DFT results

formula; space group; method; remark; result
barium thioaluminate (BaAl2S4); I422, no. 97; PBEsol; -; "unit cell volume 345.5 Å³; number of formula units Z 2"
Rb2Yb5Si12; P-4m2, no. 115; r2SCAN+rVV10; -; unit cell volume (19 atoms) 441.2 Å³
MnP-type MoAs; Pnma; HSE06; -; "unit cell volume 127.0 Å³; number of formula units Z 4"
wurtzite gallium arsenide; -; WC; -; "unit cell volume 92.97 Å³; number of formula units Z 2"
bismuth-V; -; r2SCAN; -; "unit cell volume 62.31 Å³; number of atoms in the cell 2"
CsOs4P3; P4/mmm, no. 123; PBE; -; "unit cell volume (8 atoms) 160.4 Å³; volume per atom 20.05 Å³"
Sn2S3Te; C2, no. 5; PBE; -; "unit cell volume 405.7 Å³; number of atoms in the cell 12"
Cu2InAlTe2Se2; C2, no. 5; r2SCAN+rVV10; -; "unit cell volume 408.3 Å³; number of formula units Z 2; volume per atom 25.52 Å³"
Cs2RbGaF6; R-3, no. 148; r2SCAN; doubtful; unit cell volume (hexagonal axes, 30 atoms) 575.4 Å³
Ba2SnTiO6; Fm-3m, no. 225; rigid-ion Morse (force field); -; "unit cell volume 536.0 Å³; number of formula units Z 4"
SnPbSi2O8; P2/m, no. 10; r2SCAN; -; unit cell volume (Z = 1) 123.7 Å³
YMn3Ga9; C2/m, no. 12; PBEsol; doubtful: the run may have ended in a false, metastable or unconverged electronic or spin state; "unit cell volume 390.8 Å³; number of formula units Z 2"